DFT results

## YPd9Sn2 in P4/mmm
r²SCAN results
states at the Fermi level per eV per atom of its element (Y 4d): 0.16
states at the Fermi level per eV per atom of its element (Pd 4d): 0.096
states at the Fermi level per eV per atom of its element (Sn 5s): 0.020
states at the Fermi level per eV per atom of its element (Sn 5p): 0.16

## TiTaCAs in P6_3mc
r²SCAN results
states at the Fermi level per eV per atom of its element (Ti 3d): 0.38
states at the Fermi level per eV per atom of its element (Ta 5d): 0.31
states at the Fermi level per eV per atom of its element (C 2p): 0.032
states at the Fermi level per eV per atom of its element (As 4s): 0.008
states at the Fermi level per eV per atom of its element (As 4p): 0.050

## BaMgGa2Sn2 in P-3m1
r²SCAN results
states at the Fermi level per eV per atom of its element (Ba 5d): 0.24
states at the Fermi level per eV per atom of its element (Ga 4s): 0.086
states at the Fermi level per eV per atom of its element (Ga 4p): 0.22
states at the Fermi level per eV per atom of its element (Sn 5s): 0.024
states at the Fermi level per eV per atom of its element (Sn 5p): 0.19

## Ti5Si2P in I4/mcm
r²SCAN results
states at the Fermi level per eV per atom of its element (Ti 3d): 1.05
states at the Fermi level per eV per atom of its element (Si 3p): 0.14
states at the Fermi level per eV per atom of its element (P 3p): 0.055

## Y2RuAg2 in I4/mmm
r²SCAN results
states at the Fermi level per eV per atom of its element (Y 4d): 0.48
states at the Fermi level per eV per atom of its element (Ru 4d): 0.35
states at the Fermi level per eV per atom of its element (Ag 4d): 0.024

## Sc6InSi2 in Immm
r²SCAN results
states at the Fermi level per eV per atom of its element (Sc 3d): 0.87
states at the Fermi level per eV per atom of its element (In 5s): 0.009
states at the Fermi level per eV per atom of its element (In 5p): 0.12
states at the Fermi level per eV per atom of its element (Si 3p): 0.12

## Cu2IrIn in P4/mmm
r²SCAN results
states at the Fermi level per eV per atom of its element (Cu 3d): 0.065
states at the Fermi level per eV per atom of its element (Ir 5d): 0.48
states at the Fermi level per eV per atom of its element (In 5s): 0.076
states at the Fermi level per eV per atom of its element (In 5p): 0.24

## NbMn2 in Fd-3m
r²SCAN results
states at the Fermi level per eV per atom of its element (Nb 4d): 1.30
states at the Fermi level per eV per atom of its element (Mn 3d): 0.85

## Ba2BiTe in Cmcm
r²SCAN+rVV10 results
states at the Fermi level per eV per atom of its element (Ba 5d): 0.061
states at the Fermi level per eV per atom of its element (Bi 6s): 0.010
states at the Fermi level per eV per atom of its element (Bi 6p): 0.23
states at the Fermi level per eV per atom of its element (Te 5s): 0.001
states at the Fermi level per eV per atom of its element (Te 5p): 0.007

## LaMg2Sn in P4/mmm
r²SCAN results
states at the Fermi level per eV per atom of its element (La 5d): 0.87
states at the Fermi level per eV per atom of its element (La 4f): 0.079
states at the Fermi level per eV per atom of its element (Sn 5s): 0.014
states at the Fermi level per eV per atom of its element (Sn 5p): 0.22

## NiRh2Ir in P4mm
r²SCAN results
states at the Fermi level per eV per atom of its element (Ni 3d): 1.04
states at the Fermi level per eV per atom of its element (Rh 4d): 1.02
states at the Fermi level per eV per atom of its element (Ir 5d): 0.84

## YMg6Zn6 in Immm
r²SCAN results
states at the Fermi level per eV per atom of its element (Y 4d): 0.72
states at the Fermi level per eV per atom of its element (Zn 3d): 0.005

## PrCr2Si2C in P4/mmm
r²SCAN results
states at the Fermi level per eV per atom of its element (Pr 5d): 0.54
states at the Fermi level per eV per atom of its element (Cr 3d): 0.71
states at the Fermi level per eV per atom of its element (Si 3p): 0.15
states at the Fermi level per eV per atom of its element (C 2p): 0.15

## Y4ScS4 in I4/m
r²SCAN results
states at the Fermi level per eV per atom of its element (Y 4d): 0.82
states at the Fermi level per eV per atom of its element (Sc 3d): 1.53
states at the Fermi level per eV per atom of its element (S 3p): 0.076

## YbIrSi in Pnma
r²SCAN results
states at the Fermi level per eV per atom of its element (Yb 5d): 0.32
states at the Fermi level per eV per atom of its element (Yb 4f): 3.60
states at the Fermi level per eV per atom of its element (Ir 5d): 0.33
states at the Fermi level per eV per atom of its element (Si 3p): 0.27

## BaLa2Co3O9 in Cm
r²SCAN+U results
states at the Fermi level per eV per atom of its element (Ba 5d): 0.001
states at the Fermi level per eV per atom of its element (La 5d): 0.002
states at the Fermi level per eV per atom of its element (La 4f): 0.001
states at the Fermi level per eV per atom of its element (Co 3d): 0.11
states at the Fermi level per eV per atom of its element (O 2p): 0.074

## IrPd5 in P-6m2
r²SCAN results
states at the Fermi level per eV per atom of its element (Ir 5d): 1.29
states at the Fermi level per eV per atom of its element (Pd 4d): 1.16

## Ag3Sc3AlSe8 in R-3m
r²SCAN results
states at the Fermi level per eV per atom of its element (Ag 4d): 0.21
states at the Fermi level per eV per atom of its element (Sc 3d): 0.096
states at the Fermi level per eV per atom of its element (Al 3p): 0.006
states at the Fermi level per eV per atom of its element (Se 4p): 0.40

## CaY3In2 in Pmma
r²SCAN results
states at the Fermi level per eV per atom of its element (Ca 3d): 0.12
states at the Fermi level per eV per atom of its element (Y 4d): 0.71
states at the Fermi level per eV per atom of its element (In 5s): 0.005
states at the Fermi level per eV per atom of its element (In 5p): 0.14

## In2Sn5 in R-3m
r²SCAN results
states at the Fermi level per eV per atom of its element (In 5s): 0.11
states at the Fermi level per eV per atom of its element (In 5p): 0.35
states at the Fermi level per eV per atom of its element (Sn 5s): 0.077
states at the Fermi level per eV per atom of its element (Sn 5p): 0.44

## W5Ir6Pt in Immm
r²SCAN results
states at the Fermi level per eV per atom of its element (W 5d): 0.53
states at the Fermi level per eV per atom of its element (Ir 5d): 0.35
states at the Fermi level per eV per atom of its element (Pt 5d): 0.49

## Sc2Co3Si in P6_3/mmc
r²SCAN results
states at the Fermi level per eV per atom of its element (Sc 3d): 0.55
states at the Fermi level per eV per atom of its element (Co 3d): 0.73
states at the Fermi level per eV per atom of its element (Si 3p): 0.28

## Cu2P in Fm-3m
r²SCAN results
states at the Fermi level per eV per atom of its element (Cu 3d): 0.21
states at the Fermi level per eV per atom of its element (P 3p): 0.58

## La2Cu4AlGe3 in P-4m2
r²SCAN results
states at the Fermi level per eV per atom of its element (La 5d): 0.56
states at the Fermi level per eV per atom of its element (La 4f): 0.086
states at the Fermi level per eV per atom of its element (Cu 3d): 0.14
states at the Fermi level per eV per atom of its element (Al 3p): 0.33
states at the Fermi level per eV per atom of its element (Ge 4s): 0.026
states at the Fermi level per eV per atom of its element (Ge 4p): 0.37

## Fe5Al2 in R-3m
r²SCAN results
states at the Fermi level per eV per atom of its element (Fe 3d): 0.83
states at the Fermi level per eV per atom of its element (Al 3p): 0.24

## SrAgIn11 in C2/m
r²SCAN results
states at the Fermi level per eV per atom of its element (Sr 4d): 0.30
states at the Fermi level per eV per atom of its element (Ag 4d): 0.049
states at the Fermi level per eV per atom of its element (In 5s): 0.11
states at the Fermi level per eV per atom of its element (In 5p): 0.27

## Cu6FeGeSe8 in F-43m
r²SCAN results
states at the Fermi level per eV per atom of its element (Cu 3d): 0.62
states at the Fermi level per eV per atom of its element (Fe 3d): 0.50
states at the Fermi level per eV per atom of its element (Ge 4s): 0.009
states at the Fermi level per eV per atom of its element (Ge 4p): 0.030
states at the Fermi level per eV per atom of its element (Se 4p): 0.72

## Gd2VZnAs2O2 in P-4m2
r²SCAN results
states at the Fermi level per eV per atom of its element (Gd 5d): 0.14
states at the Fermi level per eV per atom of its element (Gd 4f): 0.024
states at the Fermi level per eV per atom of its element (V 3d): 1.29
states at the Fermi level per eV per atom of its element (Zn 3d): 0.012
states at the Fermi level per eV per atom of its element (As 4s): 0.004
states at the Fermi level per eV per atom of its element (As 4p): 0.25

## BaIr2In2 in I4/mmm
r²SCAN results
states at the Fermi level per eV per atom of its element (Ba 5d): 0.24
states at the Fermi level per eV per atom of its element (Ir 5d): 0.52
states at the Fermi level per eV per atom of its element (In 5s): 0.053
states at the Fermi level per eV per atom of its element (In 5p): 0.35

## Ca3LaPt4 in P4/mmm
r²SCAN results
states at the Fermi level per eV per atom of its element (Ca 3d): 0.22
states at the Fermi level per eV per atom of its element (La 5d): 0.64
states at the Fermi level per eV per atom of its element (La 4f): 0.034
states at the Fermi level per eV per atom of its element (Pt 5d): 0.094

## Ti4SnC2 in R-3m
r²SCAN results
states at the Fermi level per eV per atom of its element (Ti 3d): 0.66
states at the Fermi level per eV per atom of its element (Sn 5s): 0.019
states at the Fermi level per eV per atom of its element (Sn 5p): 0.14
states at the Fermi level per eV per atom of its element (C 2p): 0.059

## CaIr2O6 in Pnma
r²SCAN results
states at the Fermi level per eV per atom of its element (Ca 3d): 0.027
states at the Fermi level per eV per atom of its element (Ir 5d): 0.64
states at the Fermi level per eV per atom of its element (O 2p): 0.18